DFT results

NaI3O8 (#81), N_O, site 4h at 0.09 0.73 0.14
functional: r2SCAN with HSE06 band edges
remark: further charges may be stable
number of unpaired electrons (q = +3): 0.00
number of unpaired electrons (q = +2): 1
number of unpaired electrons (q = -1): 0.00

wolframite-type WMgO4 (#13), N_O, site 4g at 0.28 0.39 0.06
functional: r2SCAN with HSE06 band edges
remark: further charges may be stable
number of unpaired electrons (q = +3): 0.00
number of unpaired electrons (q = +1): 0.00
number of unpaired electrons (q = 0): 1
number of unpaired electrons (q = -1): 0.00

Ra2B5O9I (#34), O_I, site 2a at 0 0 0.64
functional: r2SCAN with HSE06 band edges
number of unpaired electrons (q = 0): 1
number of unpaired electrons (q = -1): 0.00

SrTiSiO5 (C2/c), N on O's site, site 8f at 0.19 0.43 0.9
functional: r2SCAN with HSE06 band edges
remark: further charges may be stable
number of unpaired electrons (q = +3): 0.00
number of unpaired electrons (q = +2): 1
number of unpaired electrons (q = -1): 0.00